{"formula": "monoclinic Ta5TiC6", "sg": "C2/m", "xc": "PBEsol", "unit cell volume (24 atoms) [Å³]": 259.5, "volume per atom [Å³]": 10.81}